Computed values

BaScNi4P4 in P4/mmm was studied in r2SCAN meta-GGA, where its ratio of absorption cross-section to particle volume for a small sphere suspended in water at wavelengths of 400 to 700 nm equals 21 μm²/μm³ and its ratio of absorption cross-section to particle volume for a small sphere suspended in water at wavelengths of 700 to 1350 nm equals 9.1 μm²/μm³.
Within r2SCAN meta-GGA, Fe4Co2SnSi in P-4m2 is found to have a ratio of absorption cross-section to particle volume for a small sphere suspended in water at wavelengths of 400 to 700 nm of 16 μm²/μm³ and a ratio of absorption cross-section to particle volume for a small sphere suspended in water at wavelengths of 700 to 1350 nm of 6.0 μm²/μm³.